Crystal	Space group	System	Theory	Remark	Result	observed
monoclinic NaNi<sub>2</sub>O<sub>4</sub> (sodium nickel oxide)	P2<sub>1</sub>/m, No. 11	temperature: 300	r²SCAN+U	-	share of the heat-carrying phonons' scattering that is by four-phonon collisions at 300 K by the Boltzmann equation in r2SCAN+U 9.7 %; free path beyond which half of the heat is carried at 300 K by the Boltzmann equation in r2SCAN+U 16.4 nm	-
monoclinic MnCrNbTe<sub>4</sub> (manganese chromium niobium telluride)	Cm, No. 8	-	r2SCAN	-	nearest neighbours (Cr–Te) 2.73 Å; nearest neighbours (Mn–Te) 2.76 Å; nearest neighbours (Nb–Te) 2.81 Å	-
rhombohedral Sr-Ir-Zn-Sn compound SrIrZnSn	R3m, No. 160	-	r2SCAN	-	mean Bader basin volume (Sr) 20.9 Å³; mean Bader basin volume (Ir) 29.5 Å³; mean Bader basin volume (Zn) 17.2 Å³; mean Bader basin volume (Sn) 29.0 Å³	-
Zn5Sn3VN9	P21	-	r2SCAN	-	density 6.21 g/cm³; energy above competing phases 10 meV/atom; cohesive energy 3.85 eV/atom	-
cubic Rb<sub>2</sub>PdF<sub>6</sub> (rubidium palladium fluoride)	Fm-3m, No. 225	S-on-F substitution	r²SCAN with HSE06 band edges	-	zero phonon line (hole capture at charge -1) 4.15 eV; relaxation energy (hole capture at charge -1) 0.56 eV; mean phonon energy (hole capture at charge -1) 41 meV; lower bound on the Huang Rhys factor (hole capture at charge -1) 13.4; classical barrier to nonradiative capture (hole capture at charge -1) 5.83 eV; emission peak if radiative (hole capture at charge -1) 3.60 eV	-
cubic In<sub>4</sub>BiSb<sub>3</sub> (indium bismuth antimonide)	P-43m, No. 215	+1.6% uniaxial strain along [001]	PBEsol	-	lowest optical phonon at the zone centre (negative if imaginary) 29.57 cm⁻¹	-
3C-carborundum	-	-	DD-r²SCANH+SOC	-	calculated band gap 2.6 eV	band gap 2.2 eV (3C, 298 K)
MnCoPtNi	Pmmm	-	vdW-DF2	doubtful	mean Fermi velocity 2.504 10⁵ m/s	-